Computed values

Q: What does r2SCAN meta-GGA give for tetragonal ordered Cd0.2Zn0.8Se in I-4m2, No. 119 (at 300 kelvin)?
A: The κL along a in a single 100 nm grain is 4.8 W/(m K), the intragrain lattice thermal conductivity along b for a grain size of 100 nm is 4.8 W/(m K) and the lattice thermal conductivity along the c axis within a single 100 nm grain is 2.1 W/(m K).

Task: estimate the r2SCAN+rVV10 result for orthorhombic BeCdTe2 in Pmc21, No. 26 (at 600 kelvin).
Answer: κL along a in a single 100 nm grain 2.5 W/(m K), intragrain lattice thermal conductivity along b for a grain size of 100 nm 1.6 W/(m K) and lattice thermal conductivity along the c axis within a single 100 nm grain 1.6 W/(m K)

Q: What does r2SCAN meta-GGA give for triclinic Li2O8W2Zn in P-1, No. 2 (at 600 kelvin)?
A: The κL along a in a single 100 nm grain is 1.8 W/(m K), the intragrain lattice thermal conductivity along b for a grain size of 100 nm is 1.6 W/(m K) and the lattice thermal conductivity along the c axis within a single 100 nm grain is 1.7 W/(m K).

Q: What does r2SCAN meta-GGA give for SrCaTi2O6 in Pmc21 (at 300 K)?
A: The κL along a in a single 100 nm grain is 3.5 W/(m K), the intragrain lattice thermal conductivity along b for a grain size of 100 nm is 2.9 W/(m K) and the lattice thermal conductivity along the c axis within a single 100 nm grain is 3.1 W/(m K).

Q: What does r2SCAN+U give for triclinic MgNiO8P2Sr in P-1, No. 2 (at 300 kelvin)?
A: The κL along a in a single 100 nm grain is 2.5 W/(m K), the intragrain lattice thermal conductivity along b for a grain size of 100 nm is 1.9 W/(m K) and the lattice thermal conductivity along the c axis within a single 100 nm grain is 1.8 W/(m K).

Q: What does r2SCAN+rVV10 give for tetragonal ordered Mg0.5Hg0.5Se in P-4m2, No. 115 (at 300 kelvin)?
A: The κL along a in a single 100 nm grain is 1.2 W/(m K), the intragrain lattice thermal conductivity along b for a grain size of 100 nm is 1.2 W/(m K) and the lattice thermal conductivity along the c axis within a single 100 nm grain is 0.55 W/(m K).

Q: What does r2SCAN meta-GGA give for orthorhombic FOY in Pnma, No. 62 (at 600 kelvin)?
A: The κL along a in a single 100 nm grain is 3.1 W/(m K), the intragrain lattice thermal conductivity along b for a grain size of 100 nm is 3.7 W/(m K) and the lattice thermal conductivity along the c axis within a single 100 nm grain is 3.4 W/(m K).

Task: estimate the r2SCAN+U result for monoclinic BaFeNi3O8 in C2/m, No. 12 (at 300 kelvin).
Answer: κL along a in a single 100 nm grain 11 W/(m K), intragrain lattice thermal conductivity along b for a grain size of 100 nm 14 W/(m K) and lattice thermal conductivity along the c axis within a single 100 nm grain 4.6 W/(m K)

Q: What does r2SCAN meta-GGA give for rhombohedral Ba6Nb4O18Sn in R-3m, No. 166 (at 600 kelvin)?
A: The κL along a in a single 100 nm grain is 1.8 W/(m K), the intragrain lattice thermal conductivity along b for a grain size of 100 nm is 1.8 W/(m K) and the lattice thermal conductivity along the c axis within a single 100 nm grain is 1.2 W/(m K).

Q: What does r2SCAN meta-GGA give for orthorhombic La2S5Ti in Pnma, No. 62 (at 600 kelvin)?
A: The κL along a in a single 100 nm grain is 0.83 W/(m K), the intragrain lattice thermal conductivity along b for a grain size of 100 nm is 1.4 W/(m K) and the lattice thermal conductivity along the c axis within a single 100 nm grain is 0.91 W/(m K).

Q: What does r2SCAN meta-GGA give for rhombohedral B2CaO6Pt in R-3, No. 148 (at 600 kelvin)?
A: The κL along a in a single 100 nm grain is 6.5 W/(m K), the intragrain lattice thermal conductivity along b for a grain size of 100 nm is 6.5 W/(m K) and the lattice thermal conductivity along the c axis within a single 100 nm grain is 2.5 W/(m K).

Q: What does r2SCAN meta-GGA give for Tl3PO4 in P63 (at 300 K)?
A: The κL along a in a single 100 nm grain is 0.43 W/(m K) and the intragrain lattice thermal conductivity along b for a grain size of 100 nm is 0.43 W/(m K).